DFT results

LaYMg4Cd2 (P4/mmm) / vdW-DF2 / cell volume V (Z = 1) 202.9 Å³
ordered In0.75Ga0.25P0.75As0.25 (R3m) / r²SCAN / unit cell volume (hexagonal axes) 600.7 Å³ / number of atoms in the cell 24
NbN (P63mc) / r²SCAN / volume of the unit cell (4 atoms) 52.51 Å³ / volume per atom 13.13 Å³
Fe2Ni2Tl (R-3m) / SevenNet-0 (machine-learned potential) / conventional cell volume (hexagonal axes, Z = 3) 208.3 Å³ / volume per atom 13.88 Å³
LiTaWO6 (R3) / r²SCAN+rVV10 / cell volume (hexagonal axes) 308.6 Å³ / number of formula units Z 3
V7Co6 (R-3m) / r²SCAN / volume of the conventional unit cell (hexagonal axes) 454.9 Å³ / number of formula units Z 3
Ba2HfTaO6 (P4/mmm) / BEEF-vdW / cell volume V 144.8 Å³ / number of atoms in the cell 10 / volume per atom 14.48 Å³
CaIr2As2 (I4/mmm) / GGA-PBEsol / unit cell volume 187.0 Å³ / number of atoms in the cell 10
K3InNb2O8 (P-3m1) / GGA-PBEsol / cell volume V 231.6 Å³ / number of atoms in the cell 14
Cu2In2Se3S (C2) / SevenNet-l3i5+D3(BJ) (machine-learned potential) / unit-cell volume (16 atoms) 375.8 Å³
Ba2Pt2Al3 (C2/m) / r²SCAN / cell volume V (Z = 2) 337.0 Å³
NbS (I41md) / GGA-PBEsol / unit cell volume (8 atoms) 121.2 Å³ / volume per atom 15.15 Å³
MgV2O4 (P1) / r²SCAN+U / unit-cell volume 446.9 Å³ / number of formula units Z 6
Na2TeO4 (I-42m) / r²SCAN / unit cell volume 265.2 Å³ / number of atoms in the cell 14
InN / PET-MAD-S 1.6 (machine-learned potential) / cell volume 62.18 Å³ / number of atoms in the cell 4
Fe2Co3Au3 (P-4m2) / SevenNet-0 (machine-learned potential) / unit-cell volume (Z = 1) 111.9 Å³ / volume per atom 13.98 Å³